HSE06 predicts that La8Sc7InO24 in P-1 has a net moment of 0.00 μB/formula unit.
PBE+U gives Mn2Tc2O7 in I41/amd a net moment of 0.00 μB/formula unit.